Compound  Symmetry  Functional  Result
SiSn  Pnnm  SevenNet-0 (machine-learned potential)  volume of the unit cell 221.7 Å³; number of formula units Z 4
BaAgZnF$_{6}$  C2  r²SCAN  unit cell volume 302.4 Å³; number of atoms in the cell 18
Zn5S4Te  I-4m2  GGA-PBEsol  volume of the unit cell 415.6 Å³; number of formula units Z 2
HfPtSb  F-43m  r²SCAN  conventional cell volume (Z = 4) 262.1 Å³
ZnScO$_{2}$  P3  r²SCAN  volume of the conventional unit cell 892.8 Å³; number of formula units Z 18
rosiaite-type CaSb$_{2}$O$_{6}$  -  r²SCAN  unit cell volume 120.4 Å³; number of atoms in the cell 9
GaAlP$_{2}$  Pmn2$_{1}$  DFT-LDA  cell volume 158.9 Å³; number of formula units Z 2; volume per atom 19.86 Å³
TiZrSn$_{2}$P$_{2}$  P4mm  GGA-PBEsol  conventional cell volume 115.9 Å³; number of formula units Z 1
cubic ReO$_{3}$  -  SevenNet-0 (machine-learned potential)  unit cell volume (4 atoms) 54.56 Å³
In2AgZn  Pm  GGA-PBEsol  conventional cell volume 81.09 Å³; number of atoms in the cell 4
Ti$_{2}$NbVO$_{8}$  Pmmm  PET-OMat-S (machine-learned potential)  unit cell volume (Z = 1) 133.7 Å³
Ca$_{8}$Gd$_{15}$AuO$_{32}$  R-3m  HSE  unit cell volume (hexagonal axes, 168 atoms) 2743 Å³; volume per atom 16.33 Å³
SrV$_{2}$PdS$_{8}$  P-3  LDA+U  unit cell volume 238.8 Å³; number of atoms in the cell 12
TiIr$_{2}$B$_{4}$  Immm  GGA-PBEsol  volume of the unit cell 131.2 Å³; number of formula units Z 2
K$_{2}$TaCl$_{7}$  C2/c  r2SCAN+rVV10  unit cell volume (40 atoms) 1162 Å³; volume per atom 29.05 Å³
YCuGa  Pnma  r²SCAN  volume of the conventional unit cell (Z = 4) 225.6 Å³
ScP  F-43m  HSE06+D3  conventional cell volume 199.6 Å³; number of atoms in the cell 8
Ca$_{8}$Cu$_{2}$Zn  Cm  r²SCAN  unit cell volume (Z = 2) 710.4 Å³; volume per atom 32.29 Å³
Cu2TlS2  I4/mmm  GGA-PBEsol  cell volume 182.9 Å³; number of atoms in the cell 10; volume per atom 18.29 Å³
PbLaAuSeTe$_{2}$  Cmcm  r²SCAN  unit-cell volume (Z = 4) 719.8 Å³
Na2Si2O5  P21/c  r²SCAN  volume of the unit cell 466.2 Å³; number of formula units Z 4
ZrNiGe  Pnma  GGA-PBEsol  volume of the conventional unit cell (Z = 4) 182.9 Å³; volume per atom 15.24 Å³
MgHgZnTe$_{3}$  P3m1  GGA-PBEsol  unit-cell volume 191.5 Å³; number of formula units Z 1; volume per atom 31.91 Å³
CuAgAl$_{2}$Te$_{4}$  I-4  PET-OMat-S (machine-learned potential)  unit cell volume 474.9 Å³; number of formula units Z 2
ThTaN3  R3c  r²SCAN  volume of the unit cell (hexagonal axes) 397.8 Å³; number of formula units Z 6
LaScZrPt$_{2}$  F222  PET-OMat-S (machine-learned potential)  conventional cell volume (20 atoms) 469.5 Å³
KGeSb  P6$_{3}$mc  r2SCAN+SOC  unit cell volume (6 atoms) 192.8 Å³
YSc$_{5}$WO$_{12}$  P1  PET-OMAD-S (machine-learned potential)  cell volume 219.7 Å³; number of atoms in the cell 19; volume per atom 11.56 Å³
RbNiAsF$_{6}$  P3  GGA-PBEsol  unit cell volume 153.2 Å³; number of atoms in the cell 9
Lu$_{3}$O$_{4}$I  P4/mmm  SCAN  cell volume (8 atoms) 135.0 Å³
Ba$_{2}$SrIn$_{2}$As$_{4}$  C2/m  GGA-PBEsol  cell volume (Z = 2) 525.3 Å³
SO$_{2}$  Ima2  GGA-PBEsol  volume of the unit cell (Z = 8) 532.6 Å³